Calculated properties

Within r2SCAN, CaZnAl3 (I4mm) is found to have an absorption cross section per unit volume of a small sphere in water from 400 to 700 nm of 9.0 μm²/μm³ and an absorption cross section per unit volume of a small sphere in water from 700 to 1350 nm of 4.9 μm²/μm³.